DFT results

1. Y2ScN3 (P-3m1), interstitial H: DD-RSH-CAM charge-state transition level (+1/0) referenced to the VBM 0.99 eV, charge-state transition level (+1/0) under the CBM 0.00 eV
2. rhombohedral LaAlO3 (R-3c), vacancy of Al next to interstitial H: r²SCAN (remark: the host may rearrange around v_Al–H_i(+1); the host may rearrange around v_Al–H_i(0); a level of v_Al–H_i may be missing) charge-state transition level (+1/0) referenced to the VBM 0.14 eV
3. Ge2P2S6 (Pc), missing S atom, Wyckoff position 2a (0.97, 0.23, 0.55): HSE (remark: further charges may be stable) charge-state transition level (+2/+1) referenced to the VBM 0.20 eV, charge-state transition level (+2/+1) under the CBM 2.69 eV, charge-state transition level (+1/0) referenced to the VBM 0.22 eV, charge-state transition level (+1/0) under the CBM 2.67 eV, charge-state transition level (0/−1) referenced to the VBM 2.44 eV, charge-state transition level (0/−1) under the CBM 0.45 eV
4. langasite-type La3Ga5SnO14, Al incorporated on the Sn sublattice: r2SCAN with HSE06 band edges (remark: further charges may be stable; By its imaginary polar vibration the perfect crystal would distort at 0 K, and these numbers are for the undistorted form) charge-state transition level (0/−1) referenced to the VBM 1.48 eV, charge-state transition level (0/−1) under the CBM 3.69 eV
5. strontium thiocyanate (C2/c), interstitial N: r2SCAN with HSE06 band edges charge-state transition level (+1/0) referenced to the VBM 1.17 eV, charge-state transition level (+1/0) under the CBM 3.84 eV
6. cubic barium stannate, Sb incorporated on the Sn sublattice: r2SCAN with HSE06 band edges (remark: further charges may be stable; Its formation energy is below zero at every Fermi level, so either the crystal takes up this defect in bulk, or a competing phase that would limit it isn't listed) charge-state transition level (+1/0) referenced to the VBM 2.50 eV, charge-state transition level (+1/0) under the CBM 0.01 eV
7. BaTe2F10 (C2/c), interstitial H: HSE charge-state transition level (+1/−1) referenced to the VBM 4.10 eV, charge-state transition level (+1/−1) under the CBM 2.46 eV
8. weberite-type Y3TaO7 (C222_1), missing Y atom, Wyckoff position 4a (-0.03, 0, 0): r2SCAN with HSE06 band edges charge-state transition level (+2/0) referenced to the VBM 0.80 eV, charge-state transition level (+2/0) under the CBM 4.35 eV, charge-state transition level (−2/−3) referenced to the VBM 1.38 eV, charge-state transition level (−2/−3) under the CBM 3.76 eV